Calculated properties

La2WO6 [Pmn21] / DFT-r2SCAN / maximum longitudinal piezoelectric coefficient e_33*: 0.35 C/m2 / piezoelectric coefficient d_33 maximized over crystal orientation: 2.5 pC/N / largest shear piezoelectric modulus d: 4.7 pC/N / magnitude of the hydrostatic piezoelectric coefficient d_h: 2.1 pC/N / longitudinal piezoelectric g constant maximised over direction: 11.2 mV m/N / highest thickness coupling coefficient k_t²: 0.3 %
WTe₂ [R3m] / r2SCAN+rVV10 and r2SCAN / maximum longitudinal piezoelectric coefficient e_33*: 0.43 C/m2 / piezoelectric coefficient d_33 maximized over crystal orientation: 3.8 pC/N / largest shear piezoelectric modulus d: 7.7 pC/N / magnitude of the hydrostatic piezoelectric coefficient d_h: 2.3 pC/N / longitudinal piezoelectric g constant maximised over direction: 38.5 mV m/N / highest thickness coupling coefficient k_t²: 0.8 %
CaSiTeO₆ [P312] / DFT-r2SCAN / maximum longitudinal piezoelectric coefficient e_33*: 0.20 C/m2 / piezoelectric coefficient d_33 maximized over crystal orientation: 1.3 pC/N / largest shear piezoelectric modulus d: 3.9 pC/N / magnitude of the hydrostatic piezoelectric coefficient d_h: 0.0 pC/N / longitudinal piezoelectric g constant maximised over direction: 15.3 mV m/N / highest thickness coupling coefficient k_t²: 0.1 %
BiSbTe₃ [R3m] / r2SCAN+rVV10 and r2SCAN / maximum longitudinal piezoelectric coefficient e_33*: 0.51 C/m2 / piezoelectric coefficient d_33 maximized over crystal orientation: 7.4 pC/N / largest shear piezoelectric modulus d: 14.3 pC/N / magnitude of the hydrostatic piezoelectric coefficient d_h: 3.9 pC/N / longitudinal piezoelectric g constant maximised over direction: 24.8 mV m/N / highest thickness coupling coefficient k_t²: 0.3 %
Ca₂YBiO₆ [R3] / DFT-r2SCAN / maximum longitudinal piezoelectric coefficient e_33*: 0.81 C/m2 / piezoelectric coefficient d_33 maximized over crystal orientation: 7.0 pC/N / largest shear piezoelectric modulus d: 6.7 pC/N / magnitude of the hydrostatic piezoelectric coefficient d_h: 3.0 pC/N / longitudinal piezoelectric g constant maximised over direction: 50.9 mV m/N / highest thickness coupling coefficient k_t²: 2.9 %
Cr₂VS₄ [Cm] / r2SCAN and HSE06 / maximum longitudinal piezoelectric coefficient e_33*: 0.78 C/m2 / piezoelectric coefficient d_33 maximized over crystal orientation: 5.5 pC/N / largest shear piezoelectric modulus d: 7.6 pC/N / magnitude of the hydrostatic piezoelectric coefficient d_h: 1.7 pC/N / longitudinal piezoelectric g constant maximised over direction: 41.6 mV m/N / highest thickness coupling coefficient k_t²: 2.3 %
WMoTe₃Se [P6̄m2] / r2SCAN+rVV10 and r2SCAN / maximum longitudinal piezoelectric coefficient e_33*: 0.12 C/m2 / piezoelectric coefficient d_33 maximized over crystal orientation: 1.0 pC/N / largest shear piezoelectric modulus d: 2.0 pC/N / magnitude of the hydrostatic piezoelectric coefficient d_h: 0.0 pC/N / longitudinal piezoelectric g constant maximised over direction: 6.0 mV m/N / highest thickness coupling coefficient k_t²: 0.1 %
Cu₂HgSiSe₃S [Cm] / DFT-r2SCAN / maximum longitudinal piezoelectric coefficient e_33*: 0.43 C/m2 / piezoelectric coefficient d_33 maximized over crystal orientation: 5.9 pC/N / largest shear piezoelectric modulus d: 14.5 pC/N / magnitude of the hydrostatic piezoelectric coefficient d_h: 2.0 pC/N / longitudinal piezoelectric g constant maximised over direction: 40.9 mV m/N / highest thickness coupling coefficient k_t²: 1.2 %